Simulation summary

* CdZnSSe (#156): Stillinger-Weber (force field) unit-cell volume 189.7 Å³, number of formula units Z 2, volume per atom 23.71 Å³